Calculated properties

TiMo₇ in Cmmm, #65, Nb(Ti), 1 in every 4 substituted by DFT (r2SCAN) => cell length a 6.311 Å, b-axis length 8.915 Å, cell parameter along the c axis 4.468 Å, mean distance between the dopant and its 8 nearest neighbours 2.740 Å, change in cell volume per atom 0.443 %
zinc-blende InP in F-43m by PET-OMAD-S (machine-learned potential) => G_H 31.61 GPa, E_VRH 81.32 GPa, c11 90.39 GPa, c12 49.95 GPa, c44 42.64 GPa, Poisson's ratio (Voigt–Reuss–Hill average) 0.286; vs observed: shear modulus = 33 GPa, Young's modulus = 89 GPa, C11 = 102.2 GPa (zinc-blende, single crystal, 298 K, average of three measurements, ultrasound velocity), C12 = 57.3 GPa (zinc-blende, single crystal, 298 K, average of three measurements, ultrasound velocity), C44 = 46 GPa (single crystal, 298 K), Poisson's ratio = 0.36
WSe₂ grown in a hydrogen ambient (10^0 bar, 1100 °C, anion share 0.6) with Nb at a doping level of 10^20.6 cm⁻³ and given a post-growth anneal at 700 °C by HSE06 defect energies with mass action => log10 p (cm^-3) 20.60, log10 dopant solubility [cm^-3] 21.05, dopant supersaturation -0.295 eV
ZrVC₂ in P4/mmm, #123 by PET-OMAD-S (machine-learned potential) => V/N 11 Å³/atom
Nb₂Mo₂Fe₃ in P6/mmm, #191 by DFT (r2SCAN) => formation energy per atom 0.0 eV per atom
Ba₂CdH₆ in P3̄m1, #164 by hybrid DFT (HSE06) => calculated smallest direct gap 2.40 eV, ρ 4.99 g/cc, energy above the convex hull of competing phases 24 meV/atom
Li2GaScO4 in C2/m by PET-OMat-S (machine-learned potential) => wavenumber of the lowest-lying optical phonon at the Brillouin zone centre (negative if imaginary) 172.2 cm-1
UMoCo2 in P2221 by DFT (r2SCAN) (remark: the magnetic order is undecided) => maximum local moment m_max 0.40 μ_B, magnetic polarization J 0.00 T, abs(P(E_F)) 0.0 %, FM stabilisation energy against the most favourable competing order -1 meV per magnetic atom